Calculated properties

We ran r2SCAN+DMFT at 600 K, paramagnetic, with an assumed rate for phonons on rutile VO2 [P42/mnm] (double counting: following, bands: r2scan, kelvin: 600) and found that its DMFT resistivity in the paramagnetic state at 600 K is 116 uOhm cm.